Computed values

Crystal  Symmetry  Functional  Result
hexagonal NaZnP  P-6m2  PBEsol  unit cell volume 60.98 Å³; number of formula units Z 1; volume per atom 20.33 Å³
cubic VGe  P213  MACE-MPA-0 (machine-learned potential)  unit cell volume (8 atoms) 114.6 Å³
KTP-type KTiO(AsO4)  -  PBE  unit cell volume (Z = 8) 969.0 Å³; volume per atom 15.14 Å³
tetragonal LuCo2Ga2  I4/mmm  PET-OMat-S (machine-learned potential)  unit cell volume 158.4 Å³; number of formula units Z 2
V2NiSi  P4/mmm  SevenNet-l3i5 (machine-learned potential)  unit cell volume (Z = 1) 48.93 Å³
NaIF  I4/mmm  PET-MAD-S 1.6 (machine-learned potential)  unit cell volume (Z = 4) 285.8 Å³
rock-salt EuSe  Fm-3m  r2SCAN  unit cell volume (8 atoms) 228.0 Å³; volume per atom 28.50 Å³
B19 TiAu  Pmma  MACE-MPA-0 (machine-learned potential)  unit cell volume 68.06 Å³; number of formula units Z 2; volume per atom 17.01 Å³
OsBiSe  P21/c  PET-OMat-S (machine-learned potential)  unit cell volume (Z = 4) 263.0 Å³
tetragonal Cs4OsO4  I4/m  r2SCAN  unit cell volume (18 atoms) 444.6 Å³; volume per atom 24.70 Å³
In2Cu  P-3m1  PET-OMat-S (machine-learned potential)  unit cell volume (3 atoms) 63.12 Å³
rutile TiO2  P42/mnm  PET-MAD-S 1.6 (machine-learned potential)  unit cell volume 62.40 Å³; number of atoms in the cell 6